- Hf₂CoNiIr₂Al₂ [P-4m2]: DFT (r2SCAN) conventional cell volume 118.8 Å³, number of atoms in the cell 8
- Nb₂MoZn intermetallic [P4/mmm]: r2SCAN-L volume of the conventional unit cell (4 atoms) 66.14 Å³
- Hf₅TiCuTe₂ (hafnium titanium copper telluride) [Amm2]: DFT (PBEsol) unit cell volume 355.4 Å³, number of atoms in the cell 18
- Ge₂Sb₄S₃Te₅ [Pm]: rev-vdW-DF2 unit cell volume 396.3 Å³, number of formula units Z 1
- ordered InSbTe₀.₅S₁.₅Se [Pm]: rVV10 volume of the unit cell 292.3 Å³, number of atoms in the cell 10, volume per atom 29.23 Å³
- ZrSnS₂Se₂ [P3m1]: PBE+D3(BJ) cell volume (6 atoms) 141.3 Å³
- Li₂Ta₂SeTe₃ [P3m1]: r2SCAN0 unit-cell volume 168.2 Å³, number of formula units Z 1
- TaNb₄P₅ (tantalum niobium phosphide) [R-3m]: PET-OMAD-S (machine-learned potential) conventional cell volume (hexagonal axes) 481.2 Å³, number of formula units Z 3
- AgBiNiTe₃ (silver bismuth nickel telluride) [Pnma]: r2SCAN+rVV10 cell volume 620.9 Å³, number of atoms in the cell 24
- AlCl3 [R-3]: rVV10 volume of the unit cell (hexagonal axes, 24 atoms) 536.7 Å³, volume per atom 22.36 Å³
- Ga₂AlAsS₃ [Cm]: DFT (r2SCAN) cell volume 314.6 Å³, number of formula units Z 2
- BiSeI [Cmc2₁]: DFT-LDA cell volume V 391.9 Å³, number of atoms in the cell 12